{"compound": "KSrPo3", "space_group": "Cmcm", "system": "spin-paired calculation", "method": "r2SCAN+rVV10", "density [g/cm³]": 5.89, "cohesive energy [eV/atom]": 2.95, "states at Fermi level [per eV per atom]": 0.371}
{"compound": "Rb2NaIrH6", "space_group": "Fm-3m", "method": "r2SCAN+rVV10", "density [g/cm³]": 4.66, "energy above competing phases [meV/atom]": 23, "cohesive energy [eV/atom]": 2.87}
{"compound": "Cs3AlH4I2", "space_group": "C2", "method": "DFT (r2SCAN)", "density [g/cm³]": 3.52, "energy above competing phases [meV/atom]": 25, "cohesive energy [eV/atom]": 2.61}
{"compound": "DyIrSb", "space_group": "P-62m", "method": "DFT-PBE", "density [g/cm³]": 12.34, "energy above competing phases [meV/atom]": 22, "states at Fermi level [per eV per atom]": 0.60}
{"compound": "Ra9Pr4W11O48", "space_group": "P-4", "method": "DFT (r2SCAN)", "density [g/cm³]": 7.34, "energy above competing phases [meV/atom]": 53}
{"compound": "BaPd5", "space_group": "P6/mmm", "measured": "density 9.66 g/cm³ (CaCu5 type, X-ray density, X-ray powder diffraction)", "method": "DFT-PBE", "density [g/cm³]": 9.35, "energy above competing phases [meV/atom]": -44, "cohesive energy [eV/atom]": 3.76, "states at Fermi level [per eV per atom]": 1.00}
{"compound": "LiAl3B2O8", "space_group": "P21/c", "method": "DFT (r2SCAN)", "density [g/cm³]": 3.60, "energy above competing phases [meV/atom]": -2, "cohesive energy [eV/atom]": 6.38}
{"compound": "SrNiO3", "space_group": "I4/mcm", "method": "DFT (r2SCAN)", "density [g/cm³]": 5.88, "energy above competing phases [meV/atom]": 202, "cohesive energy [eV/atom]": 4.74, "states at Fermi level [per eV per atom]": 0.51}
{"compound": "Sr4Re7O28Cl", "space_group": "P2", "method": "DFT (r2SCAN)", "density [g/cm³]": 4.07, "energy above competing phases [meV/atom]": 21, "cohesive energy [eV/atom]": 5.72}
{"compound": "BaOs2P2", "space_group": "I4/mmm", "method": "r2SCAN+rVV10", "density [g/cm³]": 9.69, "energy above competing phases [meV/atom]": -109, "cohesive energy [eV/atom]": 6.09, "states at Fermi level [per eV per atom]": 0.34}
{"compound": "ordered Sn0.5Ge0.5", "space_group": "F-43m", "system": "(001) in-plane biaxial strain of -3%", "method": "DFT (r2SCAN)", "density [g/cm³]": 5.728, "mean distance to the nearest neighbour [Å]": 2.623, "shortest distance from Sn to its first shell of neighbours [Å]": 2.623, "longest distance from Sn to its first shell of neighbours [Å]": 2.623, "strain normal to the (001) plane [%]": 2.493}
{"compound": "KC2O3F3", "space_group": "P1", "method": "DFT (r2SCAN)", "density [g/cm³]": 2.19, "energy above competing phases [meV/atom]": 31, "cohesive energy [eV/atom]": 4.86}